Simulation summary

compound & space group & functional & remark & result & measured \\
\hline
alpha-LiSiON & - & DFT (r2SCAN) & - & energy above hull 0.0 meV/atom; cohesive energy 5.51 eV/atom; density 2.76 g/cm³ & - \\
RbPb$_2$LaCl$_8$ & Pmmm, no. 47 & r²SCAN+rVV10 & - & energy above hull 57 meV/atom; cohesive energy 3.85 eV/atom; density 4.39 g/cm³; formation energy with spin-orbit coupling -1.978 eV/atom & - \\
C$_{10}$H$_{10}$ClFN$_2$OS & P-1, no. 2 & r²SCAN+rVV10 & - & energy above hull 263 meV/atom; cohesive energy 4.79 eV/atom; density 1.63 g/cm³ & - \\
NbVO$_5$ & Pnma, no. 62 & DFT (r2SCAN) & - & energy above hull 0.0 meV/atom; cohesive energy 6.33 eV/atom; density 3.22 g/cm³ & - \\
CaBiRuO$_6$ & P-31c, no. 163 & DFT (r2SCAN) & - & energy above hull 30 meV/atom; cohesive energy 4.64 eV/atom; density 6.01 g/cm³; formation energy with spin-orbit coupling -1.513 eV/atom & - \\
Li$_2$TlBi$_3$S$_6$ & C2/m, no. 12 & DFT (r2SCAN) & - & energy above hull 25 meV/atom; cohesive energy 3.19 eV/atom; density 5.91 g/cm³; formation energy with spin-orbit coupling -0.613 eV/atom & - \\
YMoN3 & P21/m & DFT (r2SCAN) & - & energy above hull 17 meV/atom; cohesive energy 5.92 eV/atom; density 4.91 g/cm³ & - \\
K2La2US6 & C2/m & r²SCAN+rVV10 & - & energy above hull 61 meV/atom; cohesive energy 5.22 eV/atom; density 3.91 g/cm³; formation energy with spin-orbit coupling -2.063 eV/atom & - \\
Ca$_2$RhZrO$_6$ & P2$_1$/c, no. 14 & DFT (r2SCAN) & - & energy above hull 34 meV/atom; cohesive energy 5.96 eV/atom; density 5.09 g/cm³ & - \\
C4HClN2S2 & P21/c & r²SCAN+rVV10 & - & energy above hull 377 meV/atom; cohesive energy 4.80 eV/atom; density 1.84 g/cm³ & - \\
Tl$_2$ReBr$_4$Cl$_2$ & C2/m, no. 12 & r²SCAN+rVV10 & - & energy above hull 0.0 meV/atom; cohesive energy 3.23 eV/atom; density 6.40 g/cm³; formation energy with spin-orbit coupling -0.820 eV/atom & - \\
Cu$_4$(NH$_3$)(CN$_2$)$_2$ & P6$_3$mc, no. 186 & DFT (r2SCAN) & - & energy above hull 180 meV/atom; cohesive energy 4.34 eV/atom; density 3.90 g/cm³ & - \\
CuN$_4$O$_{10}$ & P2$_1$/m, no. 11 & r²SCAN+U+rVV10 & - & energy above hull 17 meV/atom; density 2.69 g/cm³ & - \\
potassium lutetium double phosphate (K$_3$Lu(PO$_4$)$_2$) & P2$_1$/m, no. 11 & DFT (r2SCAN) & - & energy above hull 0.0 meV/atom; cohesive energy 5.40 eV/atom; density 3.96 g/cm³ & - \\
C$_{10}$H$_{10}$O$_4$ & P2$_1$/c, no. 14 & r²SCAN+rVV10 & - & energy above hull 206 meV/atom; cohesive energy 5.01 eV/atom; density 1.44 g/cm³ & - \\
K2PuNb3O12 & R-3m & r²SCAN+U & - & energy above hull 110 meV/atom; density 4.50 g/cm³ & - \\
CsCmMo2O8 & Pccm & DFT (r2SCAN) & - & energy above hull 0.0 meV/atom; cohesive energy 5.79 eV/atom; density 5.76 g/cm³; net moment 0.00 μB per formula unit; formation energy with spin-orbit coupling -2.576 eV/atom & - \\
RbPrSeS & R3m, no. 160 & r²SCAN+rVV10 & 4f levels left out & energy above hull 4 meV/atom; density 4.50 g/cm³ & - \\
Ba$_2$HgS$_3$ & Pnma, no. 62 & r²SCAN+rVV10 & - & energy above hull 0.0 meV/atom; cohesive energy 4.16 eV/atom; density 5.67 g/cm³; formation energy with spin-orbit coupling -1.765 eV/atom & density = 5.59 g/cm³ (measured density) \\
RbHgFe2I8 & P1 & r²SCAN+U+rVV10 & - & energy above hull 88 meV/atom; density 4.54 g/cm³; formation energy with spin-orbit coupling -0.498 eV/atom & - \\
Na3ScCr2Te6 & C2/m & r²SCAN+rVV10 & - & energy above hull 24 meV/atom; cohesive energy 3.46 eV/atom; density 5.09 g/cm³; formation energy with spin-orbit coupling -0.941 eV/atom & - \\
Bi$_2$MgMnSe$_4$Br$_2$ & C2/m, no. 12 & r²SCAN+rVV10 & - & energy above hull 7 meV/atom; cohesive energy 3.33 eV/atom; density 6.24 g/cm³; formation energy with spin-orbit coupling -0.861 eV/atom & - \\
NaSn$_2$F$_5$ & P4$_2$/nbc, no. 133 & DFT (r2SCAN) & - & energy above hull 0.0 meV/atom; cohesive energy 4.08 eV/atom; density 4.29 g/cm³; formation energy with spin-orbit coupling -2.576 eV/atom & NaSn2F5 (tetragonal): density = 4.24 g/cm³ (293 K) \\
silicon ditelluride (SiTe$_2$) & P2$_1$/c, no. 14 & r²SCAN+rVV10 & - & energy above hull 7 meV/atom; cohesive energy 3.35 eV/atom; density 4.66 g/cm³; formation energy with spin-orbit coupling -0.068 eV/atom & SiTe2 (phase not stated): density = 4.39 g/cm³ \\
NaFeAlH6 & P312 & DFT (r2SCAN) & - & energy above hull 0.0 meV/atom; cohesive energy 2.80 eV/atom; density 2.32 g/cm³ & - \\
Cs$_3$MnO$_3$ & P-1, no. 2 & r²SCAN+U & - & energy above hull 0.0 meV/atom; density 5.02 g/cm³ & - \\
C$_9$H$_{12}$CuN$_2$O$_7$ & P-1, no. 2 & r²SCAN+rVV10 & - & energy above hull 154 meV/atom; cohesive energy 4.80 eV/atom; density 1.89 g/cm³ & - \\
Ba$_4$CaCu$_2$O$_6$(CO$_3$) & Amm2, no. 38 & DFT (r2SCAN) & - & energy above hull 0.0 meV/atom; cohesive energy 5.32 eV/atom; density 5.33 g/cm³ & - \\
Cu$_2$AsO$_4$ & P-1, no. 2 & DFT (r2SCAN) & - & energy above hull 36 meV/atom; cohesive energy 4.11 eV/atom; density 4.99 g/cm³ & - \\
Rb2TlVI6 & R-3 & r²SCAN+U+rVV10 & - & energy above hull 43 meV/atom; density 4.70 g/cm³; formation energy with spin-orbit coupling -1.002 eV/atom & - \\
KNaLiBr$_3$ & P2$_1$/m, no. 11 & r²SCAN+rVV10 & - & energy above hull 33 meV/atom; cohesive energy 3.16 eV/atom; density 2.97 g/cm³ & - \\
Tl$_6$Fe$_3$Cl$_{14}$ & P1, no. 1 & r²SCAN+U+rVV10 & - & energy above hull 23 meV/atom; density 4.74 g/cm³; formation energy with spin-orbit coupling -1.095 eV/atom & - \\